Simulation summary

Q: What does DFT (r2SCAN) give for potassium pentafluorotellurate (space group Pbcm)?
A: The mass density is 3.58 g/cm³, the E_hull (compound itself excluded from the hull) is -42 meV atom⁻¹ and the cohesion energy is 3.65 eV per atom.
In the lab, KTeF5 (Pbcm) shows a density of 3.54 g/cm³ (single crystal, X-ray density, single-crystal X-ray diffraction).

Q: What does r2SCAN+rVV10 give for BiK3Te3 (space group P2_13)?
A: The mass density is 4.34 g/cm³, the E_hull (compound itself excluded from the hull) is -13 meV atom⁻¹ and the cohesion energy is 2.78 eV per atom.

Task: estimate the DFT (r2SCAN) result for AuHo3O6 (space group P-1).
Answer: mass density 9.83 g/cm³ and E_hull (compound itself excluded from the hull) -30 meV atom⁻¹

Task: estimate the r2SCAN+rVV10 result for TcNbCl6 (space group C2).
Answer: mass density 3.80 g/cm³, E_hull (compound itself excluded from the hull) 16 meV atom⁻¹ and cohesion energy 3.99 eV per atom

Q: What does DFT (r2SCAN) give for ZnBeIr2 (space group Fm-3m)?
A: The mass density is 15.46 g/cm³, the E_hull (compound itself excluded from the hull) is 141 meV atom⁻¹, the cohesion energy is 5.13 eV per atom and the DOS(EF) is 0.80 per eV per atom.

Q: What does DFT (r2SCAN) give for Sr2LaSbO6 (space group P21/c)?
A: The mass density is 5.85 g/cm³, the E_hull (compound itself excluded from the hull) is -5 meV atom⁻¹ and the cohesion energy is 5.56 eV per atom.
Experimentally, Sr2LaSbO6 (cubic, Fm-3m) has a density of 5.91 g/cm³.

Task: estimate the DFT (r2SCAN) result for BeYSi (space group I-4m2).
Answer: mass density 3.98 g/cm³, E_hull (compound itself excluded from the hull) 95 meV atom⁻¹, cohesion energy 4.81 eV per atom and DOS(EF) 0.40 per eV per atom

Task: estimate the r2SCAN+rVV10 result for TcKF5 (space group C2/c).
Answer: mass density 3.73 g/cm³, E_hull (compound itself excluded from the hull) 10 meV atom⁻¹ and cohesion energy 4.42 eV per atom